With r²SCAN, we obtain for Bi1 Te2 Ti1 (P-6m2) (remark: another spin order may be lower) a total magnetic moment of 0.80 μB per formula unit.

With r²SCAN, we obtain for Ca1 Ge1 Mn2 N4 (Cmcm) a total magnetic moment of 0.00 μB per formula unit.

Calculations on CsCl-type LuPd (Pm-3m) with GGA-PBEsol yield a total magnetic moment of 0.00 μB per formula unit.

Calculations on La4ON2 (R-3m) with r²SCAN (remark: the magnetic order is undecided) yield a total magnetic moment of 0.90 μB per formula unit.